Computed values

At the spin-polarised G0W0 from r2SCAN (with PBEsol+U's spin-orbit coupling added) level, rhombohedral CuFeO3 (R-3, rhombohedral) (start: r²SCAN) shows an exchange splitting of the conduction band edge from G0W0 on top of r2SCAN including spin-orbit coupling of 0.68 eV and an energy of the lowest unoccupied d level above the conduction band minimum (G0W0 on r2SCAN, with SOC) of 0.00 eV.